{"formula": "V3O5F", "sg": "C2/m, No. 12", "xc": "r²SCAN+U", "nearest-neighbour V–O distance [Å]": 1.76, "nearest-neighbour V–F distance [Å]": 2.01}
{"formula": "La2AgCu", "sg": "Amm2, No. 38", "xc": "MS1", "calculated energy band gap [eV]": 0.00}
{"formula": "NaSr3Sb2H", "sg": "Immm, No. 71", "xc": "r²SCAN+rVV10", "formation energy per atom [eV/atom]": -1.07}
{"formula": "HfTa3C4", "sg": "Cmmm, No. 65", "xc": "GGA-PBEsol", "formation energy per atom [eV/atom]": -0.78}
{"formula": "Ca3SiO", "sg": "Imma, No. 74", "case": "lanthanum substitutional on calcium (La_Ca), site 4e at 0 0.25 0.04", "xc": "r²SCAN with HSE06 band edges", "donor level (+/0) above Ev [eV]": 0.59, "donor level (+/0) below Ec [eV]": 0.00}
{"formula": "SeS", "sg": "C2", "case": "holes", "xc": "HSE06 with spin–orbit coupling", "thermoelectric power at 900 K and a carrier density of 1e+18 cm⁻³ [μV/K]": 721, "thermoelectric power at 900 K and a carrier density of 1e+19 cm⁻³ [μV/K]": 523, "thermoelectric power at 900 K and a carrier density of 1e+20 cm⁻³ [μV/K]": 327, "thermoelectric power at 900 K and a carrier density of 1e+21 cm⁻³ [μV/K]": 155}
{"formula": "MnAu7In2Sb2", "sg": "I4/mmm, No. 139", "xc": "r²SCAN", "DOS at the Fermi level (SOC included) [per eV per atom]": 0.41}
{"formula": "BZO", "sg": "I4/mcm, No. 140", "xc": "r²SCAN", "highest polar longitudinal optical phonon frequency [cm-1]": 691}
{"formula": "Pt6SnSb", "sg": "P4/mmm", "xc": "r²SCAN", "mean imaginary part of the interband dielectric function from 800 to 2500 nm": 17}
{"formula": "Na4Li2PSb", "sg": "Amm2, No. 38", "xc": "GGA-PBEsol", "lowest zone-centre optic mode frequency (negative when imaginary) [cm-1]": 69.05}
{"formula": "SrZnCoF6", "sg": "P-31c", "case": "at 300 K", "xc": "r²SCAN+U", "lattice thermal conductivity along the a axis [W m⁻¹ K⁻¹]": 3.6, "lattice thermal conductivity κl in the b direction [W m⁻¹ K⁻¹]": 3.6, "phonon thermal conductivity parallel to c [W m⁻¹ K⁻¹]": 2.9}
{"formula": "Pd8AsP2", "sg": "Cm, No. 8", "xc": "r²SCAN", "(ρλ)_max (worst transport axis) [×10⁻¹⁶ Ω m²]": 27.1}
{"formula": "MoRh6Zn5", "sg": "Cmmm, No. 65", "xc": "r²SCAN", "calculated energy band gap [eV]": 0.00}
{"formula": "Pb4SeCl6", "sg": "Cm, No. 8", "xc": "r²SCAN+rVV10", "DOS effective mass md* of the conduction band [m_e]": 0.49, "conduction-band effective DOS at 300 K [cm^-3]": 8.6e+18, "energy distance from the lowest conduction band to the next [eV]": 0.66, "hole mass [m_e]": 2.8, "hole density-of-states effective mass [m_e]": 6.0, "valence-band effective DOS at 300 K [cm^-3]": 3.7e+20}
{"formula": "CrSnO4", "sg": "P21/c, No. 14", "xc": "r²SCAN+U", "remark": "may be too low, without LO-TO splitting", "highest lattice vibrational frequency [cm-1]": 774}
{"formula": "Y4RuSe2", "sg": "Cmcm, No. 63", "xc": "r²SCAN+rVV10", "Drude plasma energy ħΩ_p [eV]": 1.74, "vF,rms [×10⁵ m/s]": 2.22, "bulk resistivity × electron mean free path [×10⁻¹⁶ Ω m²]": 40.6, "ħω_p,min [eV]": 1.24, "maximum plasma energy ħω_p [eV]": 2.39, "resistivity–mean free path product along the best axis [×10⁻¹⁶ Ω m²]": 22.8}
{"formula": "ruthenium oxide", "sg": "P42/mnm, No. 136", "xc": "SCAN", "formation energy per atom [eV/atom]": -1.24, "measured": "formation enthalpy = -305 kJ/mol"}
{"formula": "NiIr", "sg": "R-3m, No. 166", "xc": "r²SCAN", "formation energy per atom [eV/atom]": 0.07}
{"formula": "Cu(100) [Fm-3m]/BaSrTi2O6(110) [I4mm] [perovskite (100)], fit 2", "xc": "r²SCAN+rVV10", "remark": "this method failed a lab check: work of separation", "W_sep [J m-2]": 1.26}
{"formula": "Zr4MnCu3", "sg": "P4/mmm", "xc": "r²SCAN", "per-atom electron population of the occupied Zr(4d) states": 3.2, "occupied Zr 4d band center relative to the Fermi level [eV]": -1.99, "per-atom electron population of the occupied Mn(3d) states": 5.6, "occupied Mn 3d band center relative to the Fermi level [eV]": -2.70, "per-atom electron population of the occupied Cu(3d) states": 9.6, "occupied Cu 3d band center relative to the Fermi level [eV]": -3.38}
{"formula": "SrCa5Pt3Li3", "sg": "Cm", "xc": "r²SCAN", "cell volume per atom [Å3/atom]": 28.5}
{"formula": "BaZnBe2(BO3)2F2", "sg": "P-3, No. 147", "case": "at 300 K", "xc": "r²SCAN", "50% thermal conductivity accumulation frequency at 100 nm grain size [cm-1]": 114, "90% thermal conductivity accumulation frequency at 100 nm grain size [cm-1]": 561}
{"formula": "GaAl4P2As3", "sg": "Cm", "case": "In substituting for Al (site 3 of 4), 1 in 12", "xc": "r²SCAN", "energy of substitution [eV]": 0.65}
{"formula": "Y2AuB2", "sg": "Cmmm, No. 65", "xc": "r²SCAN", "Y-4d N(EF) per eV per Y atom": 0.91, "Au-5d N(EF) per eV per Au atom": 0.080, "B-2p N(EF) per eV per B atom": 0.34}
{"formula": "Mg5Tl2Ga", "sg": "I4/mcm, No. 140", "xc": "r²SCAN", "cell volume per atom [Å3/atom]": 22.1}
{"formula": "tantalum trisulphide", "sg": "P21/m, No. 11", "case": "holes", "xc": "HSE06 with spin–orbit coupling", "thermoelectric power at 900 K and a carrier density of 1e+18 cm⁻³ [μV/K]": -54, "thermoelectric power at 900 K and a carrier density of 1e+19 cm⁻³ [μV/K]": 101, "thermoelectric power at 900 K and a carrier density of 1e+20 cm⁻³ [μV/K]": 315, "thermoelectric power at 900 K and a carrier density of 1e+21 cm⁻³ [μV/K]": 134}
{"formula": "Ti3Mo2Rh", "sg": "P4/mmm, No. 123", "xc": "HSEsol+SOC", "calculated energy band gap [eV]": 0.00}
{"formula": "Hf2ZrNi4Sb4", "sg": "I-42m, No. 121", "xc": "r²SCAN", "remark": "signs depend on the cell's orientation", "piezoelectric strain constant d14 [pC/N]": 0.1, "piezoelectric strain constant d36 [pC/N]": 0.6}
{"formula": "cobalt metagermanate(001) surface", "sg": "C2/c, No. 15", "case": "terminated by O over O, O and Ge", "xc": "r²SCAN+U", "vertical relaxation of surface oxygen (negative towards the centre of the slab) [Å]": -0.23}
{"formula": "Sr7Ru4O19", "sg": "C2/m, No. 12", "xc": "HSE06", "valence-band effective DOS at 300 K [cm^-3]": 6.6e+20}
{"formula": "Bi4SeS2", "sg": "R-3m", "xc": "r²SCAN+rVV10", "reflectance at a wavelength of 450 nm [%]": 53, "reflectance at a wavelength of 550 nm [%]": 45, "reflectance at a wavelength of 633 nm [%]": 42, "reflectance at a wavelength of 650 nm [%]": 42}
{"formula": "LaOH(11-20) surface", "sg": "R-3m, No. 166", "case": "10.0 Å film", "xc": "HISS", "calculated energy band gap [eV]": 3.97}